Computed values

| formula | space group | method | result |
|---|---|---|---|
| magnesium sulphide | #156 | PET-OMAD-S (machine-learned potential) | volume of the unit cell (Z = 14) 631.1 Å³ |
| FHLa₂SeTe | #44 | r²SCAN+rVV10 | cell volume (24 atoms) 526.6 Å³ |
| Mn3Nb(PO4)6 | R3 | r²SCAN+U | unit cell volume (hexagonal axes) 1267 Å³; number of atoms in the cell 102 |
| O₅Pb₂W | #12 | r²SCAN+U | volume of the unit cell (32 atoms) 564.8 Å³ |